Calculated properties

Pt5GeP in P4/mmm / r²SCAN / distance to the convex hull 104 meV atom⁻¹ / E_coh 5.40 eV atom⁻¹ / density of states at the Fermi energy 0.39 per eV per atom / bare electronic specific heat coefficient γ 6.44 mJ/(mol K²) / density 16.72 g/cc / energy of formation including the spin-orbit interaction -0.258 eV atom⁻¹
Nb7Pt in R-3m / r²SCAN / distance to the convex hull 29 meV atom⁻¹ / E_coh 6.56 eV atom⁻¹ / density of states at the Fermi energy 0.58 per eV per atom / bare electronic specific heat coefficient γ 11.04 mJ/(mol K²) / density 10 g/cc / energy of formation including the spin-orbit interaction -0.224 eV atom⁻¹
Ca₂Ni₂Al in C2/c / r²SCAN / distance to the convex hull 35 meV atom⁻¹ / E_coh 3.70 eV atom⁻¹ / density of states at the Fermi energy 0.45 per eV per atom / bare electronic specific heat coefficient γ 5.25 mJ/(mol K²) / density 3.83 g/cc
Ba₂Zn₂Si₃ in Cmcm / r²SCAN / distance to the convex hull 129 meV atom⁻¹ / E_coh 3.32 eV atom⁻¹ / density of states at the Fermi energy 0.40 per eV per atom / bare electronic specific heat coefficient γ 6.51 mJ/(mol K²) / density 4.93 g/cc
ScHfNi₂Sb₂ in I4̄2d / r²SCAN / distance to the convex hull 14 meV atom⁻¹ / E_coh 4.93 eV atom⁻¹ / density of states at the Fermi energy 0.38 per eV per atom / bare electronic specific heat coefficient γ 5.34 mJ/(mol K²) / density 8.66 g/cc / energy of formation including the spin-orbit interaction -0.800 eV atom⁻¹
PtV₄S₈ in P6₃/mmc / r²SCAN / distance to the convex hull 104 meV atom⁻¹ / E_coh 4.64 eV atom⁻¹ / density of states at the Fermi energy 0.40 per eV per atom / bare electronic specific heat coefficient γ 12.3 mJ/(mol K²) / density 5.09 g/cc / energy of formation including the spin-orbit interaction -0.950 eV atom⁻¹
TiCu2Al3 in Cmmm / r²SCAN / distance to the convex hull 71 meV atom⁻¹ / E_coh 4.17 eV atom⁻¹ / density of states at the Fermi energy 0.48 per eV per atom / bare electronic specific heat coefficient γ 6.78 mJ/(mol K²) / density 5.04 g/cc
Ca6Al2NF in Fm-3m / r²SCAN / distance to the convex hull 1 meV atom⁻¹ / E_coh 3.57 eV atom⁻¹ / density of states at the Fermi energy 0.66 per eV per atom / bare electronic specific heat coefficient γ 15.5 mJ/(mol K²) / density 2.31 g/cc
Ba2Pd4InSn in P-3m1 / r²SCAN / distance to the convex hull 20 meV atom⁻¹ / E_coh 3.98 eV atom⁻¹ / density of states at the Fermi energy 0.46 per eV per atom / bare electronic specific heat coefficient γ 8.64 mJ/(mol K²) / density 7.45 g/cc / energy of formation including the spin-orbit interaction -0.709 eV atom⁻¹
MoMnFe in Imma / r²SCAN / distance to the convex hull 172 meV atom⁻¹ / E_coh 4.34 eV atom⁻¹ / density of states at the Fermi energy 0.89 per eV per atom / bare electronic specific heat coefficient γ 6.27 mJ/(mol K²) / density 8.96 g/cc
V₅Rh₄Pd in P4/mmm / r²SCAN / distance to the convex hull 50 meV atom⁻¹ / E_coh 5.29 eV atom⁻¹ / density of states at the Fermi energy 0.90 per eV per atom / bare electronic specific heat coefficient γ 21.2 mJ/(mol K²) / density 9.45 g/cc
Sc₂Mg₂Zr in I4/mmm / r²SCAN / distance to the convex hull 2 meV atom⁻¹ / E_coh 3.48 eV atom⁻¹ / density of states at the Fermi energy 0.77 per eV per atom / bare electronic specific heat coefficient γ 9.05 mJ/(mol K²) / density 3.25 g/cc
Mg₃ZnGa in C2/m / r²SCAN / distance to the convex hull 58 meV atom⁻¹ / E_coh 1.98 eV atom⁻¹ / density of states at the Fermi energy 0.30 per eV per atom / bare electronic specific heat coefficient γ 3.55 mJ/(mol K²) / density 3.53 g/cc
Sr2ZnAl in R3m / r2SCAN+rVV10 / distance to the convex hull 18 meV atom⁻¹ / E_coh 2.53 eV atom⁻¹ / density of states at the Fermi energy 0.83 per eV per atom / bare electronic specific heat coefficient γ 7.84 mJ/(mol K²) / density 3.16 g/cc
YPdIn in P6̄2m / r²SCAN / distance to the convex hull 0.0 meV atom⁻¹ / E_coh 4.44 eV atom⁻¹ / density of states at the Fermi energy 0.76 per eV per atom / bare electronic specific heat coefficient γ 5.37 mJ/(mol K²) / density 7.89 g/cc
Sc₂Fe₃Si₄ in P2₁/c / r²SCAN / distance to the convex hull 104 meV atom⁻¹ / E_coh 5.00 eV atom⁻¹ / density of states at the Fermi energy 0.47 per eV per atom / bare electronic specific heat coefficient γ 10.08 mJ/(mol K²) / density 5.01 g/cc
Ac₃GaSi₃ in Imm2 / r²SCAN / distance to the convex hull 6 meV atom⁻¹ / E_coh 4.59 eV atom⁻¹ / density of states at the Fermi energy 0.44 per eV per atom / bare electronic specific heat coefficient γ 7.21 mJ/(mol K²) / density 7.32 g/cc / energy of formation including the spin-orbit interaction -0.684 eV atom⁻¹
Cu₂MnCr₃S₈ in Pmna / r²SCAN / distance to the convex hull 0.0 meV atom⁻¹ / E_coh 4.10 eV atom⁻¹ / density of states at the Fermi energy 0.33 per eV per atom / bare electronic specific heat coefficient γ 11.1 mJ/(mol K²) / density 4.14 g/cc
L12 TiZn3 in Pm-3m / r²SCAN / distance to the convex hull 1 meV atom⁻¹ / E_coh 2.50 eV atom⁻¹ / density of states at the Fermi energy 0.62 per eV per atom / bare electronic specific heat coefficient γ 5.88 mJ/(mol K²) / density 6.95 g/cc
Y₅Ag₂In₄ in Pbam / r²SCAN / distance to the convex hull 6 meV atom⁻¹ / E_coh 3.81 eV atom⁻¹ / density of states at the Fermi energy 0.62 per eV per atom / bare electronic specific heat coefficient γ 15.9 mJ/(mol K²) / density 6.71 g/cc
ZrPdCu2 in Cmcm / r²SCAN / distance to the convex hull 55 meV atom⁻¹ / E_coh 4.77 eV atom⁻¹ / density of states at the Fermi energy 0.44 per eV per atom / bare electronic specific heat coefficient γ 4.12 mJ/(mol K²) / density 9.13 g/cc
Ba₃YFe₂O₉ in P3̄m1 / r2SCAN+U / distance to the convex hull 50 meV atom⁻¹ / density of states at the Fermi energy 0.16 per eV per atom / bare electronic specific heat coefficient γ 5.7 mJ/(mol K²) / density 6.21 g/cc
Ca₄Cu₅Si₃ in Cm / r²SCAN / distance to the convex hull 24 meV atom⁻¹ / E_coh 3.83 eV atom⁻¹ / density of states at the Fermi energy 0.29 per eV per atom / bare electronic specific heat coefficient γ 8.0 mJ/(mol K²) / density 4.26 g/cc
Sr2Pt4CuSb3 in P-4m2 / r²SCAN / distance to the convex hull 5 meV atom⁻¹ / E_coh 4.58 eV atom⁻¹ / density of states at the Fermi energy 0.38 per eV per atom / bare electronic specific heat coefficient γ 9.1 mJ/(mol K²) / density 10.42 g/cc / energy of formation including the spin-orbit interaction -0.762 eV atom⁻¹